1. L12 TiIr3 (Pm-3m), +2% biaxial strain in the (111) plane: PBEsol wavenumber of the lowest-lying optical phonon at the Brillouin zone centre (negative if imaginary) 116.1 1/cm
2. CaRh2Si2 (I4/mmm): r2SCAN asymmetry parameter η of the Si EFG tensor 0.00
3. Nb7Se12 (C2/m): r²SCAN+rVV10 net magnetization 0.00 μ_B/atom
4. AgMnIn2Se4 (Fmm2): r²SCAN+rVV10 local magnetic moment on Mn 4.26 μ_B
5. C12H13F3N2O4 (P2_1): r²SCAN+rVV10 2p orbital population per N atom (occupied states) 3.7, occupied N 2p band center relative to the valence band maximum -5.79 eV, 2p orbital population per F atom (occupied states) 5.1, occupied F 2p band center relative to the valence band maximum -5.67 eV
6. Sc4Mg3In (I4/mmm): r2SCAN lightness in the CIE L*a*b* color space 79, CIELAB a* -1, colour coordinate b* 2, chroma C* 2
7. BaAu2 (P6/mmm): PBEsol with spin–orbit coupling maximum phonon energy 16 meV
8. Zr2CTe (R3m): r2SCAN centroid of the occupied Te 5p PDOS (E_F = 0) -4.23 eV
9. ZrIrGe (Pnma): r2SCAN mean atomic volume 16.8 Å³ per atom
10. Hf3Rh2Ir (P-3m1): r2SCAN mean atomic volume 17.3 Å³ per atom
11. TiNiC (P-62m): r2SCAN bulk modulus B 272 GPa
12. MnTi(PO4)2 (R3): r²SCAN+U electron mass parallel to the c-axis 25 m₀
13. Au3Ge (I4/mmm): r2SCAN theoretical band gap 0.00 eV
14. MgBe2Te3 (Cc): r²SCAN+rVV10 stiffness coefficient c46 -7.8 GPa
15. LaFe2AmO6 (Pmn21): r²SCAN+U formation enthalpy -2.69 eV atom⁻¹
16. CaAsP2 (P-1), at 300 K: r2SCAN phonon frequency below which 50% of the heat is carried 57 1/cm, phonon frequency below which 90% of the heat is carried 136 1/cm
17. Ba2FeTaO6 (Fm-3m): r²SCAN+U shifted to the HSE06 gap long-wavelength limit of the optical refractive index n_∞ 2.17, high-frequency dielectric constant ε_∞ 4.70, index of refraction at 589 nm 2.25, reciprocal dispersive power 19, direct optical absorption onset E_onset at 1 μm⁻¹ 3.50 eV, theoretical E_onset − E_g 0.06 eV
18. Ni9Si (P-1): r2SCAN average energy of a set of vacancies 1.30 eV
19. Ba2AuGa3Sn4 (P-4m2): r2SCAN (remark: metallic, and in good metals electrons carry most of the heat) B/G ratio 2.65, longitudinal speed of sound 3.26 km s⁻¹, shear sound velocity 1.63 km s⁻¹, mean sound velocity v_m 1.83 km s⁻¹, T_Debye 182 K, minimum lattice thermal conductivity κ_min 0.40 W m⁻¹ K⁻¹
20. ZnAl2S4 (Fd-3m): r2SCAN stiffness coefficient c11 135 GPa, stiffness coefficient c12 74.7 GPa, stiffness coefficient c44 72.1 GPa
21. MnVCl4 (Imma): r²SCAN+U V–Cl nearest-neighbor distance 2.51 Å, Mn–Cl nearest-neighbor distance 2.55 Å
22. Ca2Co3O8 (P-1): r²SCAN+U ω_max 727 1/cm, highest longitudinal-optic mode frequency at the Brillouin zone centre 722 1/cm, first moment of the normalized phonon density of states 410 1/cm, Debye characteristic temperature from the first moment of the phonon spectrum 787 K, maximum phonon gap 0 1/cm, zero-point vibrational energy 76.3 meV per atom
23. CsNaHgSe (P4/nmm): r²SCAN+rVV10 5p orbital population per Cs atom (occupied states) 6.0, occupied Cs 5p band center relative to the valence band maximum -8.39 eV, 5d orbital population per Hg atom (occupied states) 10, occupied Hg 5d band center relative to the valence band maximum -6.98 eV, 4p orbital population per Se atom (occupied states) 5.4, occupied Se 4p band center relative to the valence band maximum -0.60 eV
24. MgZrNi2Bi2 (I-42d): r2SCAN ε_s 30.3
25. Li3BS3 (Pnma), Si-for-B substitution: DD-RSH-CAM (0/+) donor level above the valence band 2.75 eV, (0/+) donor level below the conduction band 2.71 eV, (-/0) acceptor level above the valence band 3.61 eV, (-/0) acceptor level below the conduction band 1.84 eV
26. (131) NbVB3 surface (Cmcm): r2SCAN workfunction 4.54 eV
27. GaAlSe3 (C2/m), sheet, 2 layers: r²SCAN+D3(BJ) cleavage energy 0.30 J m⁻²
28. C (P6/mmm), substitutional B, 1 in 36: HSE06 theoretical HOMO-LUMO energy gap ΔE_HL 0.000 eV
29. MgIrF6 (P312): r2SCAN specific heat at constant volume at 298 K 0.494 J/g·K
30. P63/mmc Ti3AlC2(0001) on I41/amd TiO2(112): r²SCAN+rVV10 (remark: this method failed a lab check: work of separation) work per unit area to separate the interface into two free surfaces 3.00 J m⁻²
31. InGa3Te3S (P3m1), at 2 GPa: MACE-MPA-0+D3(BJ) (machine-learned potential) wavenumber of the lowest-lying optical phonon at the Brillouin zone centre (negative if imaginary) 26.03 1/cm
32. Ho3GaO6 (Cmc21), (110) surface, ending in O over Ho, from the bulk band edges: r2SCAN (remark: 4f levels left out) surface EA 1.38 eV